Calculated properties

AlNa2O4Tl (I-4) | HSE06 | calculated minimum direct band gap: 3.40 eV | calculated E_g^SOC: 3.06 eV | calculated direct band gap with SOC: 3.39 eV
CsF6HgY (Imma) | r2SCAN | calculated minimum direct band gap: 3.32 eV | calculated E_g^SOC: 3.12 eV
Cl6KMnPu (P-31c) | HSE06 | calculated minimum direct band gap: 3.65 eV
Cl6CsKNp (P-31c) | r2SCAN+rVV10 | calculated minimum direct band gap: 1.84 eV | calculated E_g^SOC: 1.59 eV
Br7Cd3Rb (C2/m) | HSE06 | calculated minimum direct band gap: 3.10 eV | calculated E_g^SOC: 3.05 eV
BaCaMgWN4 (Pca21) | r2SCAN | calculated minimum direct band gap: 3.13 eV
Mg3O6W (R3) | HSE06 | calculated minimum direct band gap: 5.02 eV
chalcopyrite AgGaS2 (I-42d) | HSE06 | calculated minimum direct band gap: 2.23 eV | calculated E_g^SOC: 2.22 eV | ρ: 4.61 g/cm3 | formation energy with respect to competing phases: -91 meV per atom; vs experimental value: band gap 2.73 eV (direct), band gap 2.7 eV, density 4.702 g/cm³ (298 K)
AgBiS (Pnma) | HSE06 | calculated minimum direct band gap: 0.56 eV | calculated E_g^SOC: 0.00 eV
AsGaGe4 (P3m1) | HSE06 | calculated minimum direct band gap: 0.90 eV
GeO6Si2 (C2/c) | GW (G₀W₀@r2SCAN) | calculated minimum direct band gap: 8.73 eV | QP weight at the VBM: 0.81 | quasiparticle weight at the conduction band minimum: 0.87 | calculated E_g^SOC: 8.49 eV | calculated direct band gap with SOC: 8.73 eV
C8H8CaO8 (P-1) | r2SCAN+rVV10 | calculated minimum direct band gap: 2.38 eV
La2O6W (Fddd) | HSE06 | calculated minimum direct band gap: 3.98 eV
HfN4Zr2 (I-42d) | HSE06 | calculated minimum direct band gap: 1.64 eV
K4P4Sr2Ti (Cc) | r2SCAN+rVV10 | calculated minimum direct band gap: 1.72 eV
BiCuO3 (Pnma) | r2SCAN | calculated minimum direct band gap: 0.88 eV | calculated E_g^SOC: 0.81 eV